When the (010) orthorhombic Cd5S3SeTe surface (space group Imm2) (4.3 Å film) is calculated with HISS, the calculated band gap is 2.7 eV. When IrSi in contact with BeTe(110) is calculated with r2SCAN with HSE06 band edges (remark: this method failed a lab check: a barrier's change between two contacts on one III–V crystal; this method failed a lab check: a barrier's change between two nitrides or other such compounds on Si or Ge), the electron barrier is 1.80 eV and the hole barrier is 0.61 eV. We ran HSE06 on tetragonal Hf6Ga2C (hafnium gallium carbide) (space group P4/mmm) and found that its density of states within about 0.2 eV of the Fermi level is 0.645 states/eV per atom. We ran r2SCAN+rVV10 on triclinic C6H14O2S2 (space group P-1) and found that its energy of formation is -0.3 eV per atom.